Task: estimate the GFN1-xTB (tight binding) result for luzonite AlGa₃As₄.
Answer: unit cell volume 187.2 Å³ and number of atoms in the cell 8

Task: estimate the r²SCAN result for alpha-lithium gallate.
Answer: cell volume V (hexagonal axes) 105.9 Å³, number of formula units Z 3 and volume per atom 8.821 Å³

Q: What does r²SCAN+rVV10 give for NbV₂ [#227]?
A: The volume of the unit cell is 359.3 Å³ and the number of formula units Z is 8.

Q: What does PET-OMat-S+D3(BJ) (machine-learned potential) give for In₂GaAlP₄ [#115]?
A: The volume of the unit cell is 181.9 Å³ and the number of formula units Z is 1.

Task: estimate the r²SCAN+rVV10 result for AgAu₂TaTe₄ [#85].
Answer: conventional cell volume 606.4 Å³ and number of formula units Z 2

Q: What does PBE+D3(BJ) give for SbAsS3 [Pmn21]?
A: The unit cell volume is 445.7 Å³, the number of formula units Z is 4 and the volume per atom is 22.29 Å³.

Task: estimate the r²SCAN+rVV10 result for PaSc [#187].
Answer: volume of the unit cell (2 atoms) 47.54 Å³

Q: What does GGA-PBEsol give for MgLu₂SnO₆ [#148]?
A: The cell volume V (hexagonal axes) is 373.9 Å³ and the number of atoms in the cell is 30.

Task: estimate the Stillinger-Weber (force field) result for Cd₂ZnTe₃ [#6].
Answer: unit cell volume 384.0 Å³ and number of atoms in the cell 12

Q: What does rev-vdW-DF2 give for tellurium (Te) [#76]?
A: The unit cell volume is 133.6 Å³, the number of atoms in the cell is 4 and the volume per atom is 33.40 Å³.

Q: What does r²SCAN+rVV10 give for Ge₂Se₃ [#14]?
A: The cell volume V is 527.2 Å³, the number of atoms in the cell is 20 and the volume per atom is 26.36 Å³.

Q: What does GFN1-xTB (tight binding) give for h-boron nitride [#194]?
A: The unit-cell volume is 36.76 Å³ and the number of atoms in the cell is 4.

Task: estimate the LDA result for tantalum nitride (TaN) [#194].
Answer: unit cell volume (Z = 2) 41.60 Å³

Q: What does r²SCAN+U give for CuHgMn₂O₆ [#1]?
A: The unit cell volume (Z = 1) is 107.2 Å³.

Task: estimate the SevenNet-l3i5 (machine-learned potential) result for LaNi₂Ga [#166].
Answer: cell volume (hexagonal axes) 220.3 Å³ and number of formula units Z 3

Q: What does LDA give for HgZn2SSe2 [P1]?
A: The unit cell volume is 135.3 Å³, the number of atoms in the cell is 6 and the volume per atom is 22.55 Å³.

Task: estimate the HSE result for Rb₄ZnCdPbSn [#8].
Answer: unit-cell volume 675.3 Å³, number of atoms in the cell 16 and volume per atom 42.20 Å³

Task: estimate the GGA-PBE result for SnCoGe [#61].
Answer: volume of the conventional unit cell 452.6 Å³ and number of atoms in the cell 24

Q: What does r²SCAN+D4 give for TbB [#166]?
A: The unit cell volume (hexagonal axes) is 204.8 Å³ and the number of atoms in the cell is 12.

Task: estimate the r²SCAN result for Sc₂MgAg₆ [#12].
Answer: cell volume (Z = 2) 331.7 Å³ and volume per atom 18.43 Å³

Task: estimate the r²SCAN+rVV10 result for PbTcO4Br [C2/m].
Answer: unit cell volume 584.9 Å³ and number of atoms in the cell 28

Task: estimate the GGA-PBEsol result for Cd₂SeTe [#156].
Answer: unit cell volume 370.2 Å³ and number of formula units Z 3

Q: What does r²SCAN give for Cs₂NaNbOF₅ [#107]?
A: The unit cell volume is 350.0 Å³ and the number of formula units Z is 2.

Task: estimate the GGA-PBE result for cubic lanthanum scandate.
Answer: unit-cell volume 67.72 Å³ and number of formula units Z 1